DFT results

## Cu₃Ga₂Sb₃ (space group P4/mmm, No. 123)
r²SCAN+rVV10 results
volume: 19.1 Å³/atom